Calculated properties

[PET-MAD-S 1.6 (machine-learned potential)] SnRb2F2Cl4 in C2/m: lowest optical-branch frequency at the BZ center (negative for an imaginary mode) = -42.37 cm-1
[PBEsol] La2RuLi3 in R-3m: lowest optical-branch frequency at the BZ center (negative for an imaginary mode) = 58.35 cm-1
[PBEsol] Sr2H2O2ClBr in P3m1: lowest optical-branch frequency at the BZ center (negative for an imaginary mode) = 38.74 cm-1, mean clamped-ion dielectric constant = 2.994, long-wavelength index of refraction (isotropic average) = 1.730, birefringence Δn (n_e − n_o) = -0.019
[AM05] PbZnF6 in R-3: lowest optical-branch frequency at the BZ center (negative for an imaginary mode) = 98.20 cm-1
[PBEsol] CuAgF6 in R-3: lowest optical-branch frequency at the BZ center (negative for an imaginary mode) = 85.60 cm-1
[PET-MAD-S 1.6 (machine-learned potential)] InSeS in P21/c: lowest optical-branch frequency at the BZ center (negative for an imaginary mode) = 43.88 cm-1, lattice thermal conductivity at 300 K, averaged over x, y and z = 2.171 W/(m·K), isotropic average of the lattice thermal conductivity tensor at 300 K in the absence of isotopic disorder = 2.181 W/(m·K)
[HSE06+D3(BJ)] Sn2HfS6 in R-3, 1 GPa: lowest optical-branch frequency at the BZ center (negative for an imaginary mode) = 38.69 cm-1
[PBEsol] ordered Sn0.25Si0.75 in Imm2: lowest optical-branch frequency at the BZ center (negative for an imaginary mode) = 42.39 cm-1
[PBEsol] MgBr2 in I-42d, on the lattice of MgCl2: lowest optical-branch frequency at the BZ center (negative for an imaginary mode) = 48.33 cm-1, mean clamped-ion dielectric constant = 3.061, long-wavelength index of refraction (isotropic average) = 1.750, birefringence Δn (n_e − n_o) = -0.001
[r2SCAN+D3(BJ)] Hf2ZrSSe5 in Cm, +1% biaxial strain in the (001) plane: lowest optical-branch frequency at the BZ center (negative for an imaginary mode) = 56.60 cm-1
[PET-OMat-S (machine-learned potential)] Pb2HgSTe2 in P-3m1: lowest optical-branch frequency at the BZ center (negative for an imaginary mode) = 23.87 cm-1
[HSE06] rock-salt TiN in Fm-3m, -1% equibiaxial strain in (111): lowest optical-branch frequency at the BZ center (negative for an imaginary mode) = 561.6 cm-1